AuLa$_{3}$Ru (Pnma) / r²SCAN / ΔE$_{hull}$ 0.0 meV per atom / atomisation energy per atom 4.87 eV per atom / total density of states (TDOS) at E$_{F}$ 0.68 per eV per atom / unrenormalized Sommerfeld coefficient γ$_{0}$ 8.00 mJ/(mol K²) / theoretical density 8.19 g/cm3 / ΔE$_{f}$ with SOC -0.570 eV per atom
CuIr2Te4 (Fd-3m) / r²SCAN / ΔE$_{hull}$ 7 meV per atom / atomisation energy per atom 4.18 eV per atom / total density of states (TDOS) at E$_{F}$ 0.59 per eV per atom / unrenormalized Sommerfeld coefficient γ$_{0}$ 9.73 mJ/(mol K²) / theoretical density 9.40 g/cm3 / ΔE$_{f}$ with SOC -0.287 eV per atom
CoFe$_{4}$Zr$_{5}$ (P4/mmm) / r²SCAN / ΔE$_{hull}$ 97 meV per atom / atomisation energy per atom 5.27 eV per atom / total density of states (TDOS) at E$_{F}$ 0.51 per eV per atom / unrenormalized Sommerfeld coefficient γ$_{0}$ 11.9 mJ/(mol K²) / theoretical density 7.57 g/cm3
BaScPt2Ga2 (P-3m1) / r²SCAN / ΔE$_{hull}$ 9 meV per atom / atomisation energy per atom 4.88 eV per atom / total density of states (TDOS) at E$_{F}$ 0.52 per eV per atom / unrenormalized Sommerfeld coefficient γ$_{0}$ 7.38 mJ/(mol K²) / theoretical density 8.99 g/cm3 / ΔE$_{f}$ with SOC -1.017 eV per atom